Computed values

We ran hybrid DFT (HSE06) on tetragonal iron digermanide in #140 (remark: other calculations of this phase find no net moment) and found that its magnetic moment is 2.06 μB per formula unit.

When monoclinic mercury(I) molybdate in #13 is calculated with DFT (r2SCAN), the magnetic moment is 0.00 μB/formula unit.

When tetragonal Cs₆CoZnCl₁₀ in #121 is calculated with MS2 (remark: another spin order may be lower), the magnetic moment per formula unit is 3.00 μB.

We ran DFT (PBEsol) on IrRh2Co2Pt3 in Fmmm (remark: another spin order may be lower) and found that its total magnetic moment is 5.36 μB per formula unit.

When orthorhombic ZnGaPS in #25 is calculated with DFT (r2SCAN), the total magnetization is 0.00 μB per formula unit.

When tetragonal KPd₂Cd₂ in #139 is calculated with DFT (r2SCAN), the total spin moment per formula unit is 0.00 μB.

We ran DFT (PBEsol) on L10 CoPt in #123 and found that its magnetic moment is 2.20 μB per formula unit.

When monoclinic Ti₂N₂IF in #15 is calculated with r2SCAN+rVV10, the total magnetization is 0.00 μB per formula unit.